Task: estimate the GGA-PBE result for ZnMgO2 [C2/m].
Answer: unit cell volume 158.0 Å³ and number of formula units Z 4

Task: estimate the PET-MAD-S 1.6 (machine-learned potential) result for stannite-type SnCdCu2S4.
Answer: unit cell volume 339.5 Å³ and number of formula units Z 2

Task: estimate the r²SCAN+rVV10 result for Pb2GeS3 [P21/m].
Answer: unit cell volume 331.2 Å³ and number of formula units Z 2

Task: estimate the r²SCAN result for Ni5Zn [Cmmm].
Answer: unit cell volume (Z = 2) 130.1 Å³ and volume per atom 10.84 Å³

Task: estimate the PET-MAD-S 1.6 (machine-learned potential) result for ZrSc2Mg [P4mm].
Answer: unit cell volume (4 atoms) 95.58 Å³

Q: What does PET-MAD-S 1.6 (machine-learned potential) give for B1 InN?
A: The unit cell volume (8 atoms) is 100.7 Å³.

Task: estimate the PET-MAD-S 1.6 (machine-learned potential) result for InPd2Hf [P4/mmm].
Answer: unit cell volume (Z = 1) 72.73 Å³ and volume per atom 18.18 Å³

Task: estimate the GGA-PBEsol result for PdNiLa2 [P4/mmm].
Answer: unit cell volume 89.12 Å³ and number of atoms in the cell 4

Task: estimate the HSE06+D3 result for 3R-MoSe2.
Answer: unit cell volume (hexagonal axes, 9 atoms) 181.2 Å³ and volume per atom 20.13 Å³

Q: What does r²SCAN+rVV10 give for beta-NaFeO2-type InLiSe2?
A: The unit cell volume (Z = 4) is 414.9 Å³ and the volume per atom is 25.93 Å³.

Task: estimate the r²SCAN+rVV10 result for Cs2CaEuCl6 [Fm-3m].
Answer: unit cell volume 1311 Å³ and number of formula units Z 4

Task: estimate the BLYP+D3(BJ)-ATM result for CdAs2 [I4122].
Answer: unit cell volume (Z = 4) 300.9 Å³ and volume per atom 25.08 Å³

Q: What does r²SCAN give for EuV2PoO8 [I-4m2]?
A: The unit cell volume (Z = 2) is 333.8 Å³.

Q: What does r²SCAN give for Pd8Mn2Hf [C2/m]?
A: The unit cell volume (Z = 2) is 336.4 Å³ and the volume per atom is 15.29 Å³.

Task: estimate the MACE-MPA-0 (machine-learned potential) result for Ni5Ta [Cmmm].
Answer: unit cell volume 143.2 Å³, number of formula units Z 2 and volume per atom 11.93 Å³

Task: estimate the r²SCAN+rVV10 result for Sr3O2Cl2 [C2/m].
Answer: unit cell volume 338.4 Å³, number of atoms in the cell 14 and volume per atom 24.17 Å³

Q: What does r²SCAN give for IrMgBa [P4/nmm]?
A: The unit cell volume is 152.0 Å³, the number of atoms in the cell is 6 and the volume per atom is 25.34 Å³.

Q: What does GFN1-xTB (tight binding) give for cubic BAs [F-43m]?
A: The unit cell volume is 104.5 Å³ and the number of atoms in the cell is 8.

Task: estimate the PET-OMAD-S (machine-learned potential) result for GaBaSi [P-6m2].
Answer: unit cell volume 77.34 Å³ and number of atoms in the cell 3

Task: estimate the GGA-PBEsol result for Ga3Ca7N2 [Cmmm].
Answer: unit cell volume 540.0 Å³, number of atoms in the cell 24 and volume per atom 22.50 Å³

Task: estimate the Stillinger-Weber (force field) result for Cd5HgS3Te3 [Cm].
Answer: unit cell volume 698.5 Å³, number of formula units Z 2 and volume per atom 29.10 Å³

Task: estimate the MACE-MPA-0 (machine-learned potential) result for Sn3Ge4SiC2 [Cm].
Answer: unit cell volume 417.6 Å³, number of formula units Z 2 and volume per atom 20.88 Å³

Q: What does GGA-PBEsol give for Co2PtSnO4 [C2/m]?
A: The unit cell volume (Z = 2) is 172.8 Å³.

Task: estimate the PET-OMat-S (machine-learned potential) result for Mg6Zn2AlN [P4/mmm].
Answer: unit cell volume 216.0 Å³ and number of atoms in the cell 10

Task: estimate the r²SCAN result for In2Pd3RhLa2 [P3m1].
Answer: unit cell volume (8 atoms) 174.7 Å³

Q: What does r²SCAN give for NiSi [Pmmn]?
A: The unit cell volume is 45.34 Å³ and the number of atoms in the cell is 4.

Q: What does r²SCAN give for Gd16Si7O40As [P1]?
A: The unit cell volume (Z = 1) is 837.1 Å³.

Q: What does rVV10 give for MnBr2 [C2/m]?
A: The unit cell volume is 160.1 Å³, the number of atoms in the cell is 6 and the volume per atom is 26.68 Å³.

Task: estimate the HSE result for SiCH4Br [Pbca].
Answer: unit cell volume 1006 Å³, number of atoms in the cell 56 and volume per atom 17.97 Å³

Q: What does r²SCAN+rVV10 give for Ge2Te3 [P-31m]?
A: The unit cell volume (10 atoms) is 336.0 Å³.

Task: estimate the r²SCAN+rVV10 result for ScCu2YTe4 [P3m1].
Answer: unit cell volume 213.6 Å³ and number of atoms in the cell 8

Task: estimate the r²SCAN+rVV10 result for C7H15NO5 [P21].
Answer: unit cell volume 403.8 Å³ and number of atoms in the cell 56